{"compound": "Pt3Bi2Sb2", "space_group": "P21/c", "method": "DFT-r2SCAN", "hull distance [meV/atom]": 61, "cohesive energy (E_coh) [eV/atom]": 4.14, "density of states at the Fermi level [per eV per atom]": 0.40, "band value of the electronic specific heat coefficient [mJ/(mol K²)]": 6.65, "ρ_calc [g/cm^3]": 12.36, "formation energy with SOC [eV/atom]": -0.259}
{"compound": "Ti4AgIn3", "space_group": "I4/mmm", "method": "DFT-r2SCAN", "hull distance [meV/atom]": 0.0, "cohesive energy (E_coh) [eV/atom]": 3.82, "density of states at the Fermi level [per eV per atom]": 0.35, "band value of the electronic specific heat coefficient [mJ/(mol K²)]": 6.64, "ρ_calc [g/cm^3]": 7.12}
{"compound": "Ti2Mn2CoIrGe2", "space_group": "P-4m2", "method": "DFT-r2SCAN", "hull distance [meV/atom]": 171, "cohesive energy (E_coh) [eV/atom]": 4.83, "density of states at the Fermi level [per eV per atom]": 0.02, "band value of the electronic specific heat coefficient [mJ/(mol K²)]": 0.40, "ρ_calc [g/cm^3]": 9.86, "formation energy with SOC [eV/atom]": -0.399}
{"compound": "Ti3Ga2Sn", "space_group": "Cmmm", "method": "DFT-r2SCAN", "hull distance [meV/atom]": 80, "cohesive energy (E_coh) [eV/atom]": 4.26, "density of states at the Fermi level [per eV per atom]": 0.50, "band value of the electronic specific heat coefficient [mJ/(mol K²)]": 7.14, "ρ_calc [g/cm^3]": 6.65, "formation energy with SOC [eV/atom]": -0.424}
{"compound": "CaZrTiIr2", "space_group": "I-4m2", "method": "DFT-r2SCAN", "hull distance [meV/atom]": 44, "cohesive energy (E_coh) [eV/atom]": 6.10, "density of states at the Fermi level [per eV per atom]": 0.76, "band value of the electronic specific heat coefficient [mJ/(mol K²)]": 9.00, "ρ_calc [g/cm^3]": 8.94, "formation energy with SOC [eV/atom]": -0.752}
{"compound": "Ba3PtGa3", "space_group": "C2/m", "method": "DFT-r2SCAN", "hull distance [meV/atom]": 77, "cohesive energy (E_coh) [eV/atom]": 3.50, "density of states at the Fermi level [per eV per atom]": 0.46, "band value of the electronic specific heat coefficient [mJ/(mol K²)]": 7.49, "ρ_calc [g/cm^3]": 6.25, "formation energy with SOC [eV/atom]": -0.590}
{"compound": "PdCuZn3", "space_group": "Pnma", "method": "DFT-r2SCAN", "hull distance [meV/atom]": 15, "cohesive energy (E_coh) [eV/atom]": 2.78, "density of states at the Fermi level [per eV per atom]": 0.26, "band value of the electronic specific heat coefficient [mJ/(mol K²)]": 3.10, "ρ_calc [g/cm^3]": 9.09}
{"compound": "YAmN2", "space_group": "R-3m", "method": "DFT-r2SCAN", "hull distance [meV/atom]": 29, "cohesive energy (E_coh) [eV/atom]": 5.60, "density of states at the Fermi level [per eV per atom]": 0.49, "band value of the electronic specific heat coefficient [mJ/(mol K²)]": 4.60, "ρ_calc [g/cm^3]": 9.89, "formation energy with SOC [eV/atom]": -1.658}
{"compound": "BaCuAuSn2", "space_group": "I-4m2", "method": "DFT-r2SCAN", "hull distance [meV/atom]": 65, "cohesive energy (E_coh) [eV/atom]": 3.65, "density of states at the Fermi level [per eV per atom]": 0.36, "band value of the electronic specific heat coefficient [mJ/(mol K²)]": 4.30, "ρ_calc [g/cm^3]": 8.29, "formation energy with SOC [eV/atom]": -0.480}
{"compound": "Ca2ZnAl", "space_group": "Amm2", "method": "DFT-r2SCAN", "hull distance [meV/atom]": 43, "cohesive energy (E_coh) [eV/atom]": 2.55, "density of states at the Fermi level [per eV per atom]": 0.58, "band value of the electronic specific heat coefficient [mJ/(mol K²)]": 5.44, "ρ_calc [g/cm^3]": 2.68}
{"compound": "LaRh5P2", "space_group": "Immm", "method": "DFT-r2SCAN", "hull distance [meV/atom]": 1, "cohesive energy (E_coh) [eV/atom]": 5.66, "density of states at the Fermi level [per eV per atom]": 0.56, "band value of the electronic specific heat coefficient [mJ/(mol K²)]": 10.64, "ρ_calc [g/cm^3]": 9.45}
{"compound": "LaAgSi", "space_group": "P-6m2", "method": "DFT-r2SCAN", "hull distance [meV/atom]": 42, "cohesive energy (E_coh) [eV/atom]": 4.40, "density of states at the Fermi level [per eV per atom]": 0.50, "band value of the electronic specific heat coefficient [mJ/(mol K²)]": 3.54, "ρ_calc [g/cm^3]": 6.39}